First-principles data

r2SCAN predicts that C₂CrSc (space group P6₃/mmc) has a fraction of incident solar radiation absorbed by a flat surface of 48 %, a luminous transmittance in daylight (10 nm film) of 38 %, a localized surface plasmon resonance quality factor −ε1/ε2 at 633 nm of 0.12 and a reflectivity R(λ = 633 nm) of 52 %.